Simulation summary

AsP in P2/m | r2SCAN+rVV10 | As 4s PDOS at E_F (states/eV/As atom): 0.003 | As 4p PDOS at E_F (states/eV/As atom): 0.032 | P 3p PDOS at E_F (states/eV/P atom): 0.025
Li5 Pd6 Sn1 in Cmmm | r²SCAN | Pd 4d PDOS at E_F (states/eV/Pd atom): 0.14 | Sn 5s PDOS at E_F (states/eV/Sn atom): 0.051 | Sn 5p PDOS at E_F (states/eV/Sn atom): 0.59
B6 Fe2 U1 in Immm | r²SCAN | U 6d PDOS at E_F (states/eV/U atom): 0.15 | U 5f PDOS at E_F (states/eV/U atom): 2.10 | Fe 3d PDOS at E_F (states/eV/Fe atom): 0.89 | B 2p PDOS at E_F (states/eV/B atom): 0.10
ScNiPtZn in F-43m | r²SCAN | Sc 3d PDOS at E_F (states/eV/Sc atom): 0.54 | Ni 3d PDOS at E_F (states/eV/Ni atom): 0.66 | Pt 5d PDOS at E_F (states/eV/Pt atom): 0.29 | Zn 3d PDOS at E_F (states/eV/Zn atom): 0.008
Ag1 La1 Mg1 Zn1 in F-43m | r²SCAN | La 5d PDOS at E_F (states/eV/La atom): 0.93 | La 4f PDOS at E_F (states/eV/La atom): 0.098 | Ag 4d PDOS at E_F (states/eV/Ag atom): 0.042 | Zn 3d PDOS at E_F (states/eV/Zn atom): 0.007
Ag2 Zn1 in P-3m1 | r²SCAN | Ag 4d PDOS at E_F (states/eV/Ag atom): 0.039 | Zn 3d PDOS at E_F (states/eV/Zn atom): 0.005
Al4 Nb1 Zr1 in F-43m | r²SCAN | Zr 4d PDOS at E_F (states/eV/Zr atom): 0.75 | Nb 4d PDOS at E_F (states/eV/Nb atom): 0.65 | Al 3p PDOS at E_F (states/eV/Al atom): 0.10
Co4 Y1 Zn1 in F-43m | r²SCAN | Y 4d PDOS at E_F (states/eV/Y atom): 0.53 | Co 3d PDOS at E_F (states/eV/Co atom): 1.19 | Zn 3d PDOS at E_F (states/eV/Zn atom): 0.010
Ca2Ag2F7 in C2/m | r²SCAN | Ag 4d PDOS at E_F (states/eV/Ag atom): 0.88 | Ca 3d PDOS at E_F (states/eV/Ca atom): 0.008 | F 2p PDOS at E_F (states/eV/F atom): 0.13
Hf2Rh2Ag in P4/mbm | r²SCAN | Hf 5d PDOS at E_F (states/eV/Hf atom): 1.00 | Rh 4d PDOS at E_F (states/eV/Rh atom): 0.33 | Ag 4d PDOS at E_F (states/eV/Ag atom): 0.041
Ag2 Ge1 S4 Sb1 in Pmn2_1 | r²SCAN | Ag 4d PDOS at E_F (states/eV/Ag atom): 0.012 | Ge 4s PDOS at E_F (states/eV/Ge atom): 0.069 | Ge 4p PDOS at E_F (states/eV/Ge atom): 0.048 | Sb 5s PDOS at E_F (states/eV/Sb atom): 0.009 | Sb 5p PDOS at E_F (states/eV/Sb atom): 0.62 | S 3p PDOS at E_F (states/eV/S atom): 0.085
Al8 Y1 Zr3 in R3m | r²SCAN | Y 4d PDOS at E_F (states/eV/Y atom): 0.74 | Zr 4d PDOS at E_F (states/eV/Zr atom): 1.07 | Al 3p PDOS at E_F (states/eV/Al atom): 0.052
La2 Ru1 Sr1 in R3m | r²SCAN | Sr 4d PDOS at E_F (states/eV/Sr atom): 0.58 | La 5d PDOS at E_F (states/eV/La atom): 0.45 | La 4f PDOS at E_F (states/eV/La atom): 0.030 | Ru 4d PDOS at E_F (states/eV/Ru atom): 0.12
Ni2IrTe6 in C2/m | r2SCAN+rVV10 | Ni 3d PDOS at E_F (states/eV/Ni atom): 0.32 | Ir 5d PDOS at E_F (states/eV/Ir atom): 0.20 | Te 5s PDOS at E_F (states/eV/Te atom): 0.016 | Te 5p PDOS at E_F (states/eV/Te atom): 0.31
Au5 Pd1 Zn2 in Pbam | r²SCAN | Pd 4d PDOS at E_F (states/eV/Pd atom): 0.31 | Au 5d PDOS at E_F (states/eV/Au atom): 0.12 | Zn 3d PDOS at E_F (states/eV/Zn atom): 0.003
Ca2 Cu1 Pt2 in C2/c | r²SCAN | Ca 3d PDOS at E_F (states/eV/Ca atom): 0.20 | Pt 5d PDOS at E_F (states/eV/Pt atom): 0.16 | Cu 3d PDOS at E_F (states/eV/Cu atom): 0.11
Ca2 Co1 Si2 in C2/m | r²SCAN | Ca 3d PDOS at E_F (states/eV/Ca atom): 0.29 | Co 3d PDOS at E_F (states/eV/Co atom): 0.79 | Si 3p PDOS at E_F (states/eV/Si atom): 0.31
Mg5Pd2Pt in Pbam | r²SCAN | Pd 4d PDOS at E_F (states/eV/Pd atom): 0.11 | Pt 5d PDOS at E_F (states/eV/Pt atom): 0.12
Fe1 Hf2 Zr1 in Cmcm | r²SCAN | Hf 5d PDOS at E_F (states/eV/Hf atom): 0.76 | Zr 4d PDOS at E_F (states/eV/Zr atom): 0.99 | Fe 3d PDOS at E_F (states/eV/Fe atom): 0.65
As1 B2 In1 Nb4 in P-6m2 | r²SCAN | Nb 4d PDOS at E_F (states/eV/Nb atom): 0.51 | In 5s PDOS at E_F (states/eV/In atom): 0.002 | In 5p PDOS at E_F (states/eV/In atom): 0.040 | B 2p PDOS at E_F (states/eV/B atom): 0.018 | As 4s PDOS at E_F (states/eV/As atom): 0.001 | As 4p PDOS at E_F (states/eV/As atom): 0.075
Fe1 Ni4 Rh4 in I4/mmm | r²SCAN | Fe 3d PDOS at E_F (states/eV/Fe atom): 0.58 | Ni 3d PDOS at E_F (states/eV/Ni atom): 0.94 | Rh 4d PDOS at E_F (states/eV/Rh atom): 1.02
Al7 La2 in P-3m1 | r²SCAN | La 5d PDOS at E_F (states/eV/La atom): 0.52 | La 4f PDOS at E_F (states/eV/La atom): 0.096 | Al 3p PDOS at E_F (states/eV/Al atom): 0.19
Co1 Ti1 Zn2 in P2_1/m | r²SCAN | Ti 3d PDOS at E_F (states/eV/Ti atom): 1.10 | Co 3d PDOS at E_F (states/eV/Co atom): 0.58 | Zn 3d PDOS at E_F (states/eV/Zn atom): 0.017
Ca2MgIn in Cmcm | r²SCAN | Ca 3d PDOS at E_F (states/eV/Ca atom): 0.56 | In 5s PDOS at E_F (states/eV/In atom): 0.019 | In 5p PDOS at E_F (states/eV/In atom): 0.36